Calculated properties

With r2SCAN+rVV10, we obtain for C6H6N4S2 (#14) a nearest neighbours (H–N) of 1.01 Å, a nearest neighbours (C–H) of 1.08 Å, a nearest neighbours (C–N) of 1.31 Å, a nearest neighbours (C–C) of 1.37 Å and a nearest neighbours (C–S) of 1.72 Å.
With r2SCAN+rVV10, we obtain for RbBiH2F8 (#2) a nearest neighbours (H–F) of 0.95 Å, a nearest neighbours (Bi–F) of 1.98 Å and a nearest neighbours (Rb–F) of 2.80 Å.
With DFT-r2SCAN, we obtain for NdIrSi3 (I4mm) a nearest neighbours (Ir–Si) of 2.36 Å and a nearest neighbours (Nd–Si) of 3.12 Å.
Calculations on Sc2V4Ge3C3 (#15) with DFT-r2SCAN yield a nearest neighbours (V–C) of 2.01 Å, a nearest neighbours (Sc–C) of 2.27 Å and a nearest neighbours (V–Ge) of 2.66 Å.
With r2SCAN+rVV10, we obtain for KAsBr3 (#12) a nearest neighbours (As–Br) of 2.37 Å and a nearest neighbours (K–Br) of 3.18 Å.
With DFT-r2SCAN, we obtain for Li4InTcO6 (C2) a nearest neighbours (Tc–O) of 1.95 Å, a nearest neighbours (Li–O) of 2.05 Å and a nearest neighbours (In–O) of 2.15 Å.
Calculations on Y2Pd6P (#225) with DFT-r2SCAN yield a nearest neighbours (Pd–P) of 2.29 Å and a nearest neighbours (Y–Pd) of 3.04 Å.
With DFT-r2SCAN, we obtain for AgRh(PO4)2 (P-1) a nearest neighbours (P–O) of 1.50 Å, a nearest neighbours (Rh–O) of 1.95 Å and a nearest neighbours (Ag–O) of 2.10 Å.
With r2SCAN+rVV10, we obtain for Ba6RhN2I3 (#12) a nearest neighbours (Ba–N) of 2.81 Å, a nearest neighbours (Ba–Rh) of 3.01 Å and a nearest neighbours (Ba–I) of 3.54 Å.
Calculations on Sr2AuP (R-3m) with r2SCAN+rVV10 yield a nearest neighbours (Sr–P) of 3.01 Å and a nearest neighbours (Sr–Au) of 3.27 Å.
Calculations on C-type Ho2O3 with DFT-r2SCAN yield a nearest neighbours (Ho–O) of 2.23 Å.
With DFT-r2SCAN, we obtain for AgSbF7 (#62) a nearest neighbours (Sb–F) of 1.86 Å and a nearest neighbours (Ag–F) of 2.02 Å.
With r2SCAN+rVV10, we obtain for ScPSe2S2 (P-1) a nearest neighbours (P–S) of 2.02 Å, a nearest neighbours (P–Se) of 2.21 Å and a nearest neighbours (Sc–S) of 2.56 Å.
Calculations on MnTeO4 (#13) with r2SCAN+U yield a nearest neighbours (Te–O) of 1.85 Å and a nearest neighbours (Mn–O) of 2.10 Å.
Calculations on ZrPt7Ge2 (#139) with DFT-r2SCAN yield a nearest neighbours (Pt–Ge) of 2.53 Å, a nearest neighbours (Pt–Pt) of 2.84 Å and a nearest neighbours (Zr–Pt) of 2.84 Å.
Calculations on Y2Cu4GaGe3 (P-4m2) with DFT-r2SCAN yield a nearest neighbours (Cu–Ge) of 2.35 Å, a nearest neighbours (Cu–Ga) of 2.45 Å and a nearest neighbours (Y–Ge) of 3.07 Å.
With DFT-r2SCAN, we obtain for BaSeO3 (#14) a nearest neighbours (Se–O) of 1.69 Å and a nearest neighbours (Ba–O) of 2.65 Å.
Calculations on LaNi2Zn2 (I4/mmm) with DFT-r2SCAN yield a nearest neighbours (Ni–Ni) of 2.40 Å, a nearest neighbours (Ni–Zn) of 2.48 Å and a nearest neighbours (La–Ni) of 3.06 Å.
With DFT-r2SCAN, we obtain for Zr4Co3Cu (#25) a nearest neighbours (Co–Cu) of 2.60 Å and a nearest neighbours (Zr–Co) of 2.61 Å.
Calculations on Ba2Ca2BiPO (I4mm) with r2SCAN+rVV10 yield a nearest neighbours (Ca–O) of 2.39 Å, a nearest neighbours (Ba–O) of 2.65 Å, a nearest neighbours (Ca–P) of 3.12 Å and a nearest neighbours (Ca–Bi) of 3.34 Å.
Calculations on HgIn4Se3 (Pmn21) with r2SCAN+rVV10 yield a nearest neighbours (Hg–In) of 2.67 Å and a nearest neighbours (In–Se) of 2.70 Å.
Calculations on Li3RuCl8 (#21) with DFT-r2SCAN yield a nearest neighbours (Ru–Cl) of 2.29 Å and a nearest neighbours (Li–Cl) of 2.32 Å.
Calculations on AgZnAl6 (#38) with DFT-r2SCAN yield a nearest neighbours (Zn–Al) of 2.76 Å, a nearest neighbours (Al–Al) of 2.79 Å and a nearest neighbours (Ag–Al) of 2.80 Å.
With r2SCAN+U, we obtain for Mg2V3O8 (P63mc) a nearest neighbours (V–O) of 1.88 Å and a nearest neighbours (Mg–O) of 1.94 Å.